First-principles data

Calculations on LaTaCuSi (space group Cmcm) with PET-MAD, harmonic, at constant volume, on a structure that the potential relaxed and DFT didn't yield a lattice specific heat Cv at 298 K (harmonic phonons, ML potential) of 94.4 J/(mol K).
With a learned potential, harmonic, at constant volume, without any electrons' part, on a structure that the potential relaxed and DFT didn't, we obtain for FeBe₃₁O₃₂ (space group Fmm2) a lattice specific heat Cv at 298 K (harmonic phonons, ML potential) of 819 J/(mol K).
Calculations on ZrV2O5 (space group Cmcm) with PET-OMat, harmonic, at constant volume, on a structure that the potential relaxed and DFT didn't yield a lattice specific heat Cv at 298 K (harmonic phonons, ML potential) of 154.4 J/(mol K).
With PET-MAD, harmonic, at constant volume, on a structure that the potential relaxed and DFT didn't, we obtain for Zn₄BaO₅ (space group Pmn2₁) a lattice specific heat Cv at 298 K (harmonic phonons, ML potential) of 206 J/(mol K).